{"formula": "In2CuAgS4", "sg": "I-4, tetragonal", "xc": "LDA", "unit cell volume (16 atoms) [Å³]": 344.0, "volume per atom [Å³]": 21.50}
{"formula": "Sn5Ge4Si", "sg": "Imm2, orthorhombic", "xc": "HSE06", "volume of the conventional unit cell [Å³]": 566.8, "number of formula units Z": 2}
{"formula": "Pd3Co2Fe11", "sg": "Pm-3m, cubic", "xc": "r2SCAN", "volume of the conventional unit cell (Z = 1) [Å³]": 200.6, "volume per atom [Å³]": 12.54}
{"formula": "RhIr", "sg": "P4/mmm, tetragonal", "xc": "r2SCAN", "unit cell volume [Å³]": 28.03, "number of atoms in the cell": 2}
{"formula": "MoCa3O5", "sg": "P21/c, monoclinic", "xc": "r2SCAN", "volume of the conventional unit cell (Z = 4) [Å³]": 485.3}
{"formula": "MoNbTa2P4", "sg": "P3m1, trigonal", "xc": "PET-OMat-S (machine-learned potential)", "conventional cell volume (Z = 1) [Å³]": 125.0}
{"formula": "BaSrI4", "sg": "P21/m", "xc": "r2SCAN+rVV10", "unit cell volume [Å³]": 481.6, "number of atoms in the cell": 12}
{"formula": "BiCdBaK2Sb", "sg": "I212121, orthorhombic", "xc": "vdW-DF3-opt1", "cell volume V (Z = 4) [Å³]": 921.8}
{"formula": "ZrSn2Se6", "sg": "P-31m", "xc": "r2SCAN+rVV10", "cell volume V (Z = 1) [Å³]": 239.8}
{"formula": "Ga5InN5Sb", "sg": "P3m1, trigonal", "xc": "MACE-MPA-0 (machine-learned potential)", "unit cell volume (Z = 1) [Å³]": 182.5, "volume per atom [Å³]": 15.21}
{"formula": "In2Ni", "sg": "Fm-3m, cubic", "xc": "PBEsol", "unit cell volume [Å³]": 230.2, "number of formula units Z": 4}
{"formula": "Hg2Ba4AsP3", "sg": "P1, triclinic", "xc": "PBEsol", "unit cell volume [Å³]": 603.3, "number of formula units Z": 2}
{"formula": "BiY4S2", "sg": "Cmcm, orthorhombic", "xc": "r2SCAN", "unit cell volume [Å³]": 707.0, "number of atoms in the cell": 28}
{"formula": "Al5Ti3", "sg": "P4/mmm, tetragonal", "xc": "BEEF-vdW", "cell volume (8 atoms) [Å³]": 129.4, "volume per atom [Å³]": 16.18}
{"formula": "SnInCu", "sg": "F-43m, cubic", "xc": "PET-OMat-S (machine-learned potential)", "unit cell volume (Z = 4) [Å³]": 263.9, "volume per atom [Å³]": 22.00}
{"formula": "Ti5C2N3", "sg": "P-6m2, hexagonal", "xc": "OFR2", "unit cell volume [Å³]": 100.7, "number of formula units Z": 1, "volume per atom [Å³]": 10.07}
{"formula": "half-Heusler ScAuSn", "sg": "F-43m", "xc": "r2SCAN", "cell volume V [Å³]": 270.7, "number of formula units Z": 4, "volume per atom [Å³]": 22.56}
{"formula": "Mg7Ca2As3P3", "sg": "P31m, trigonal", "xc": "r2SCAN", "volume of the conventional unit cell [Å³]": 325.2, "number of atoms in the cell": 15, "volume per atom [Å³]": 21.68}
{"formula": "Ni3Pt", "sg": "R-3m, rhombohedral", "xc": "PBEsol", "cell volume (hexagonal axes) [Å³]": 142.7, "number of formula units Z": 3, "volume per atom [Å³]": 11.89}
{"formula": "Al3CuAg2Mo2", "sg": "P4mm, tetragonal", "xc": "HISS", "cell volume [Å³]": 120.7, "number of formula units Z": 1}
{"formula": "PdRh2Ir4Cr", "sg": "P-4m2, tetragonal", "xc": "r2SCAN", "unit cell volume (8 atoms) [Å³]": 112.1}
{"formula": "PbTiSe3", "sg": "P4mm", "xc": "MACE-MPA-0 (machine-learned potential)", "unit cell volume (5 atoms) [Å³]": 144.1}
{"formula": "Pd4SeS7", "sg": "P3m1", "xc": "rVV10", "unit cell volume [Å³]": 223.7, "number of atoms in the cell": 12}
{"formula": "ZnSn2S2Se", "sg": "Cmc21, orthorhombic", "xc": "PBEsol", "conventional cell volume [Å³]": 638.1, "number of formula units Z": 4}